Simulation summary

* Ga3 Y4 Zn1 (space group P4/mmm, no. 123): DFT (r2SCAN) formation enthalpy -0.62 eV per atom
* Ag1 Au1 Co1 Ni1 Sn4 (space group Cm, no. 8): hybrid DFT (HSE06) (remark: doubtful: it includes the strain energy of another functional's geometry) formation enthalpy -0.03 eV per atom
* Cr1 O4 Y1 (space group I41/amd, no. 141): revPBE+D3 (remark: D3 may have made this false) formation enthalpy -2.61 eV per atom
* Ca2 La1 O6 Ru1 (space group Pc, no. 7): DFT (r2SCAN) formation enthalpy -2.72 eV per atom